First-principles data

[MACE-MPA-0 (machine-learned potential)] Co in Im-3m: unit-cell volume = 22.19 Å³, number of atoms in the cell = 2
[HISS] Cu2InAlS2Se2 in P1: unit-cell volume = 171.3 Å³, number of atoms in the cell = 8
[r²SCAN] SnPb5C4Ge2 in P1: unit-cell volume (Z = 1) = 264.6 Å³
[PET-OMat-S (machine-learned potential)] PtAg4 in Im-3m: unit-cell volume (Z = 2) = 228.9 Å³
[r²SCAN+D3(BJ)] Sn2SO3 in R-3m: unit-cell volume (hexagonal axes) = 587.8 Å³, number of formula units Z = 6, volume per atom = 16.33 Å³
[WC] Al in Fm-3m: unit-cell volume (4 atoms) = 64.44 Å³, volume per atom = 16.11 Å³
[PET-OMat-S (machine-learned potential)] intermetallic ZnPd2Al4 in Cmmm: unit-cell volume = 222.6 Å³, number of formula units Z = 2
[r²SCAN] scandium tin silicide ScSn3Si4 in Pm-3m: unit-cell volume (Z = 1) = 176.3 Å³, volume per atom = 22.04 Å³
[r²SCAN] Y2Ir4Ga3Ge in P-4m2: unit-cell volume (Z = 1) = 179.4 Å³, volume per atom = 17.94 Å³
[PBEsol] intermetallic MnCoRh2Al4 in I4mm: unit-cell volume = 400.7 Å³, number of formula units Z = 4, volume per atom = 12.52 Å³
[PBEsol] Co3PtGeSi3 in R3: unit-cell volume (hexagonal axes) = 283.0 Å³, number of atoms in the cell = 24
[r²SCAN] LiGaSbH in P3m1: unit-cell volume (Z = 1) = 78.53 Å³